- Cu16O24Sr7Zn (Pmm2, orthorhombic): r²SCAN+U cell volume per atom 12.9 Å3/atom
- Br8Co2CsRb (P-1, triclinic): r²SCAN+U+rVV10 Br 4p PDOS per atom integrated over occupied states 5.5, band center ε_4p − E_VBM of occupied Br states -1.34 eV
- Br5CdSrTl (C2/c, monoclinic): r²SCAN+rVV10 nearest-neighbour Cd–Br distance 2.60 angstrom, nearest-neighbour Sr–Br distance 2.93 angstrom, nearest-neighbour Tl–Br distance 3.17 angstrom
- In2Ga2TeSeS2 (Cm): rVV10 ΔE_f -0.51 eV atom⁻¹
- C9H7BrCuN3O2 (P-1, triclinic): r²SCAN+rVV10 energy above the ground-state hull 228 meV/atom, atomization energy per atom 5.05 eV atom⁻¹, density 2.36 g/cm3
- K3PbMn2Cl9 (P-3m1): r²SCAN+U+rVV10 m_h* (ab plane) 1.8 mₑ, m_h* along c 7.6 mₑ
- melt-quenched amorphous Sn6Sb59Se35: r²SCAN+rVV10 (remark: a learned potential made the glass; this method failed its lab check; its conductivities tend to be low) AF thermal conductivity at 100 K 0.162 W/(m·K), AF thermal conductivity at 150 K 0.170 W/(m·K), AF thermal conductivity at 200 K 0.173 W/(m·K), AF thermal conductivity at 250 K 0.175 W/(m·K), AF thermal conductivity at 400 K 0.176 W/(m·K), AF thermal conductivity at 500 K 0.177 W/(m·K)
- Ba5Hg (C2/m, monoclinic): DFT-r2SCAN total magnetic moment per atom 0.00 μB per atom
- melt-quenched amorphous La40O60 (at.%), Li interstitial, mean over sites: DFT-r2SCAN (remark: the same calculation in HSE06 failed its lab check; a learned potential made the glass) (0/+) charge transition level above the VBM 3.43 eV
- Ag2SiTe3 (Cc, monoclinic), hole carriers: HSE06 + SOC peak τ-scaled power factor σS²/τ at 300 K 6.9 ×10¹⁰ W/(m K² s), peak τ-scaled power factor σS²/τ at 600 K 19 ×10¹⁰ W/(m K² s), peak τ-scaled power factor σS²/τ at 900 K 29 ×10¹⁰ W/(m K² s)
- Pd2PtRh2 (Cmcm, orthorhombic): DFT-r2SCAN C44 105 GPa, C55 114 GPa, C66 103 GPa
- CsVOF4 (cesium oxotetrafluorovanadate(V)) (Pnma, orthorhombic): r²SCAN + SOC valence-band spin splitting 0.00 meV, spin-splitting parameter α of the valence band 0.00 eV Å, spin splitting Δ_CB 0.00 meV, conduction-band spin-splitting coefficient α 0.00 eV Å
- Sr(OH)2 (Pnma), electrons: HSE06 + SOC peak τ-scaled power factor σS²/τ at 300 K 2.8 ×10¹⁰ W/(m K² s), peak τ-scaled power factor σS²/τ at 600 K 7.9 ×10¹⁰ W/(m K² s), peak τ-scaled power factor σS²/τ at 900 K 14 ×10¹⁰ W/(m K² s)
- NPr3S3 (Pnma, orthorhombic): DFT-r2SCAN shear modulus 31.0 GPa, elastic modulus 78.6 GPa, Poisson's ratio 0.27, density 5.30 g/cm3, bulk modulus B 52.6 GPa, universal elastic anisotropy (A_U) 0.47
- Li8SnSiO8 (Amm2): DFT (LDA) calculated bandgap 3.39 eV
- AlGaO7Zn4 (P63/mmc, hexagonal), -3% biaxial strain in the (0001) plane: PBEsol+D3 calculated direct gap E_g,dir 1.200 eV